DFT results

Calculations on TiRhPtZn [I-4m2] with r2SCAN (remark: doubtful: it includes the strain energy of another functional's geometry) yield an enthalpy of formation of -0.82 eV atom⁻¹. With r²SCAN with HSE06 band edges, we obtain for a Te monovacancy (V_Te) in MoTeO6 [R-3, #148] (in equilibrium with the phases into which the crystal would decompose) (remark: further charges may be stable) a defect formation energy E^f for a mid-gap Fermi level of 4.94 eV. With PBE0, we obtain for the complex formed by Zn replacing Al and N replacing O (Zn_Al–N_O) in alpha-Al2O3 [R-3c, #167] (remark: the host may rearrange around N_O–Zn_Al(+3)) a binding energy Eb ((N_O–Zn_Al)^{3+} formed from N_O^{3+} + Zn_Al^{0}, > 0 is attractive) of 2.11 eV. With HSE06, we obtain for CoMnO4 [Pmc21] an electronic contribution to the dielectric constant of 7.40, a n of 2.72, a Δn of 1.315, an optical reflectivity at photon energies below Eg of 0.214 and an electronic polarizability of 9.92 Å³ per formula unit. Calculations on Cu2MgAsSe4 [I-42m, #121] with r2SCAN yield a mean Bader effective charge QB of Cu of 0.45 e, a mean Bader effective charge QB of Mg of 1.64 e, a mean Bader effective charge QB of As of 0.58 e and a mean Bader effective charge QB of Se of -0.78 e. Calculations on TiMo2Ge6 [C222, #21] with r2SCAN yield an abs. cross section per particle volume (small sphere in water, 400–700 nm) of 8.1 μm²/μm³ and an abs. cross section per particle volume (small sphere in water, 700–1350 nm) of 2.5 μm²/μm³. With r²SCAN+U+rVV10, we obtain for CsCuCo2Cl8 [R-3, #148] a ΔE_hull of 74 meV/atom and a ρ of 3.37 g/cm³. With r²SCAN+rVV10, we obtain for Ba2Au3GaSb4 [P-4m2, #115] a N_5d(EF) of Ba in states/(eV·Ba atom) of 0.16, a N_5d(EF) of Au in states/(eV·Au atom) of 0.10, a N_4s(EF) of Ga in states/(eV·Ga atom) of 0.12, a N_4p(EF) of Ga in states/(eV·Ga atom) of 0.15, a N_5s(EF) of Sb in states/(eV·Sb atom) of 0.034 and a N_5p(EF) of Sb in states/(eV·Sb atom) of 0.36. Calculations on KNbO3/BaSn0.75Ti0.25O3 on BaSn0.75Ti0.25O3(001) with a dielectric-dependent hybrid with spin–orbit coupling yield an Ev(KNbO3) - Ev(BaSn0.75Ti0.25O3) of 0.620 eV, a calculated band gap Eg of KNbO3 of 2.700 eV and a calculated band gap Eg of BaSn0.75Ti0.25O3 of 4.315 eV. Calculations on Rb3TbHo2O6 [C2/m, #12] with r2SCAN yield a mean Bader effective charge QB of Rb of 0.81 e, a mean Bader effective charge QB of Tb of 2.12 e, a mean Bader effective charge QB of Ho of 2.13 e and a mean Bader effective charge QB of O of -1.46 e. With r²SCAN+rVV10, we obtain for C2/c Nb2O5(100) on Pcca BiGaO3(010) a W_sep of 0.356 J/m2, a closest atomic contact across the interface of 2.77 Å and a dipole-induced potential shift at the interface of 0.159 eV. Calculations on B4TeO8 [C2/c, #15] with r2SCAN yield a C11 of 303 GPa, a C12 of 57.9 GPa, a C13 of 84.1 GPa, a C22 of 359 GPa, a C23 of 43.7 GPa and a C33 of 237 GPa. With r²SCAN+U+rVV10, we obtain for FeIrBr6 [P-31c, #163] an average iron spin moment with its induced spin polarisation included of 5 μ_B. With r²SCAN+U+rVV10, we obtain for Ni2(TeO3)Cl2 [P21/m] an average QTAIM atomic volume of Ni of 9.4 Å³, an average QTAIM atomic volume of Te of 19.5 Å³, an average QTAIM atomic volume of Cl of 26.5 Å³ and an average QTAIM atomic volume of O of 12.5 Å³. Calculations on Er2Al [Pnma, #62] with r2SCAN yield a bandwidth of hyperbolic dispersion of 0.00 eV and an average interband contribution to Im(ε) in the 800–2500 nm range of 37. With r²SCAN+rVV10, we obtain for the I-4 trinickel phosphide (110)/Fm-3m lanthanum monotelluride (100) interface a W_sep of 1.85 J/m2, a closest atomic contact across the interface of 2.47 Å and a Φ(Ni3P) − Φ(LaTe) of 2.04 eV. Calculations on ZrTi2NiIr2Al3 [Amm2, #38] with r2SCAN yield a K0 of 176 GPa. With r²SCAN+rVV10, we obtain for the P4/nmm TaMoN (001)/P2/c scandium niobate (010) interface, coincidence cell 2 (remark: this method failed a lab check: work of separation) a W_sep of 1.61 J/m2. With r²SCAN+rVV10, we obtain for HfAlOxNy glass (Hf:Al = 51:49, O:N = 66:34) (remark: a learned potential made the glass) a mass density of 7.097 g/cm³, a modulus of elasticity of 166.156 GPa, a mean number of nearest neighbours around a cation of 5.154, a mean bond length ⟨d⟩ of 2.005 Å and a ΔEf of -2.761 eV atom⁻¹. With r²SCAN+rVV10, we obtain for Fm-3m TiN(100) on P4/nmm BaHfN2(001) a closest atomic contact across the interface of 2.05 Å and a dipole-induced potential shift at the interface of 2.74 eV. Calculations on K3PrHo2Te6 [C2/m] with HSE06 (remark: 4f levels left out) yield a calculated lowest direct bandgap of 2.54 eV, a calculated fundamental gap including spin–orbit effects of 1.60 eV and a calculated Eg^dir (with SOC) of 2.41 eV. Calculations on RbAg2MnBr6 [P1, #1] with r²SCAN+U+rVV10 yield a ρ × λ (worst axis) of 231 ×10⁻¹⁶ Ω m² and a spin polarisation of the current of 3 %. Calculations on MgMnSnF6 [P312, #149] with r²SCAN+U yield an electron effective mass in the ab plane of 0.72 m_e and a me* along c of 0.64 m_e. With r²SCAN+D3(BJ), we obtain for the (100) surface of IrAl3 [P42/mnm] (9.8 Å film) a work function φ of 4.55 eV.